DFT results

AgCs2F4 (401) surface [Cmce, #64] / r²SCAN / surface energy: 0.2 J/m²
Ag3Au4Pd (100) surface [I4/mmm, #139], thickness t = 4.0 Å / GGA-PBEsol / surface energy: 1.3 J/m²
defect chalcopyrite Ga2Te4Zn (110) surface / r2SCAN+rVV10 (remark: may be polar) / surface energy: 0.6 J/m²
Hf6C3N2O [C2/m], (100) surface, 6.8 Å film / GGA-PBEsol / surface energy: 2.1 J/m²
CaGePd (010) surface [P21/c, #14], thickness t = 11.4 Å / r²SCAN / surface energy: 1.1 J/m²
Al8Mo2W (100) surface [C2/m, #12], thickness t = 13.5 Å / MACE-MPA-0 (machine-learned potential) / surface energy: 2.1 J/m²
NaLiSn2Br3Cl3 [R3], (11-20) surface / r2SCAN+rVV10 / surface energy: 0.2 J/m²
alpha-quartz GeO2 (10-10) surface, outermost layer Ge, subsurface O / r²SCAN / surface energy: 1.8 J/m²
C8N8Ni2W (101) surface [I4/mcm, #140], outermost layer C, subsurface C (out of CN), N (out of CN) and N / r²SCAN / surface energy: 0.6 J/m²
Au2Ge2MgSr (11-20) surface [P-3m1, #164], thickness t = 11.1 Å / r2SCAN+SOC / surface energy: 0.9 J/m²
Be7GeN6 (311) surface [C222, #21] / r²SCAN / surface energy: 1.4 J/m²
CuGe4Hf2 (150) surface [Cmcm, #63] / r²SCAN / surface energy: 1.5 J/m²
Ca6IrSr2 (111) surface [Fm-3m, #225], thickness t = 13.0 Å / PET-MAD-S 1.6 (machine-learned potential) / surface energy: 0.4 J/m²
Ag3Zr2F14 [C2/m], (010) surface / r²SCAN (remark: perhaps lowered by a distortion) / surface energy: 0.5 J/m²
ordered In0.5Ga0.5P (11-20) surface [R-3m, #166], thickness t = 4.0 Å / GGA-PBEsol / surface energy: 0.7 J/m²
orthorhombic Mo5O16Te (100) surface / r²SCAN / surface energy: 0.6 J/m²
Zr4CoCu [I422], (301) surface / r²SCAN / surface energy: 1.9 J/m²
HoKTe2 (10-14) surface [R-3m, #166] / r2SCAN+rVV10 / surface energy: 0.4 J/m²
Ge3Sc4 (321) surface [I-43d, #220] / r²SCAN / surface energy: 1.5 J/m²
AgHgMgS4Tl (103) surface [I-4, #82] / r²SCAN (remark: perhaps lowered by a distortion) / surface energy: 0.4 J/m²
AsCuGeS (11-20) surface [R3m, #160], thickness t = 9.6 Å / HSE12s (remark: doubtful: it includes the strain energy of another functional's geometry) / surface energy: 0.6 J/m²
Cu6NiPt (010) surface [C2/m, #12], thickness t = 7.3 Å / SOGGA (remark: doubtful: it includes the strain energy of another functional's geometry) / surface energy: 2.1 J/m²
CsHSe (110) surface [P21/m, #11], thickness t = 10.8 Å / DFT-LDA (remark: doubtful: it includes the strain energy of another functional's geometry) / surface energy: 0.1 J/m²
W9Au6Si16 [I4/mmm], (001) surface / r²SCAN / surface energy: 1.1 J/m²
Cs2F6FeRb (111) surface [Fm-3m, #225] / r2SCAN+U / surface energy: 0.3 J/m²
Ge2MgY2 (201) surface [P4/mbm, #127] / r²SCAN / surface energy: 1.3 J/m²
GeLa3S2 (100) surface [Immm, #71], thickness t = 8.5 Å / MS0 (remark: doubtful: it includes the strain energy of another functional's geometry) / surface energy: 1.1 J/m²
AuCo2CuSn4 (10-10) surface [P-3m1, #164], thickness t = 3.5 Å / r²SCAN / surface energy: 0.9 J/m²
Rb3BAs2 [C2/c], (001) surface, ending in Rb over As / r2SCAN+rVV10 / surface energy: 0.3 J/m²
FeGe3Mn4 (10-12) surface [P-31m, #162] / r²SCAN / surface energy: 1.3 J/m²
Bi2O2(SO4) [C2/c], (111) surface / r²SCAN / surface energy: 0.5 J/m²
AlSb2Ti5 (112) surface [I4/mcm, #140] / r²SCAN / surface energy: 1.8 J/m²